First-principles data

Calculations on rhombohedral CaSrNI in R3m, rhombohedral with PBEsol yield a lowest zone-centre optic mode frequency (negative when imaginary) of 70.74 1/cm, a mean clamped-ion dielectric constant of 5.798, an orientation-averaged phonon thermal conductivity at room temperature of 2.836 W m⁻¹ K⁻¹, a phonon thermal conductivity perpendicular to the c-axis at room temperature of 3.284 W m⁻¹ K⁻¹, a phonon thermal conductivity along the c-axis at room temperature of 1.940 W m⁻¹ K⁻¹ and a Tr(κ_L)/3 at room temperature with zero isotopic mass variance of 2.840 W m⁻¹ K⁻¹.
Calculations on monoclinic Co2P3O10 in P2_1/m, monoclinic with r2SCAN+U yield a total magnetic moment per atom of 0.00 μ_B/atom.